* CaCoGa$_5$ (P4/mmm, #123): r²SCAN energy above the convex hull 71 meV/atom, E$_{coh}$ per atom 3.30 eV per atom, density of states at the Fermi energy 0.36 per eV per atom, bare electronic specific heat coefficient γ 5.88 mJ/(mol K²), volumetric mass density 6.22 g/cm3
* SrCa$_2$Y (P4/mmm, #123): r²SCAN energy above the convex hull 100 meV/atom, E$_{coh}$ per atom 2.42 eV per atom, density of states at the Fermi energy 0.98 per eV per atom, bare electronic specific heat coefficient γ 9.28 mJ/(mol K²), volumetric mass density 2.47 g/cm3
* langasite-type Ca$_3$Ga$_3$NbSi$_2$O$_{14}$: r²SCAN S$_{vib}$(50 K) 34 J/(mol K), S$_{vib}$(100 K) 115 J/(mol K), S$_{vib}$(200 K) 288 J/(mol K), S$_{vib}$(298 K) 435 J/(mol K), S$_{vib}$(600 K) 764 J/(mol K), S$_{vib}$(1000 K) 1037 J/(mol K)
* Ba$_2$Pd$_6$SnSi (C2/m, #12): r²SCAN energy above the convex hull 29 meV/atom, E$_{coh}$ per atom 4.34 eV per atom, density of states at the Fermi energy 0.41 per eV per atom, bare electronic specific heat coefficient γ 9.8 mJ/(mol K²), volumetric mass density 7.80 g/cm3, ΔE$_f$ with SOC -0.673 eV per atom